Calculated properties

With DFT-r2SCAN, we obtain for SnV₁₆S₂₄ (space group #162) (remark: the magnetic order is undecided) a total magnetic moment of 3.49 μB per formula unit.
With DFT-r2SCAN, we obtain for FeHI (space group #194) (remark: not the ground state) a total magnetic moment of 3.35 μB per formula unit.